Crystal; Symmetry; Case; Method; Upper cut-off frequency enclosing 50% of the integrated spectral thermal conductivity κ(ω) [1/cm]; Upper cut-off frequency enclosing 90% of the integrated spectral thermal conductivity κ(ω) [1/cm]
Ca₂MnAs₂; Ibam, #72; T = 600 K; r2SCAN meta-GGA; 46; 133
CaIn₂O₄; Cmcm, #63; T = 300 K; r2SCAN meta-GGA; 73; 228
Sr3ZnPtO6; R-3c; at 300 K; r2SCAN meta-GGA; 59; 233
MgRuIrO₆; P3̄1c, #163; T = 300 K; r2SCAN meta-GGA; 69; 153
Er(SeO3)Cl; Pnma; at 600 K; r2SCAN meta-GGA; 45; 175
AgCuCdGeSe4; I-4; at 300 K; r²SCAN+rVV10; 25; 92
BiIn₂TaO₈; Cmmm, #65; T = 600 K; r2SCAN meta-GGA; 73; 216
D022 NbAl₃; -; T = 600 K; r2SCAN meta-GGA; 171; 286
double perovskite La₂MgHfO₆; -; T = 300 K; r2SCAN meta-GGA; 48; 151
PdSiSe3; C2/m; at 300 K; r²SCAN+rVV10; 57; 126
IrBr₃; C2/m, #12; T = 600 K; r²SCAN+rVV10; 39; 90
CuNiFe₄O₈; C2/m, #12; T = 300 K; r²SCAN+U; 71; 177
AlPS₄; I222, #23; T = 300 K; r²SCAN+rVV10; 137; 312
BiScO₄; P2/c, #13; T = 300 K; r2SCAN meta-GGA; 60; 206
NdZnAsO; P4/nmm, #129; T = 600 K; r2SCAN meta-GGA; 63; 390
AgZn3(CO3)4; C2; at 600 K; r2SCAN meta-GGA; 52; 176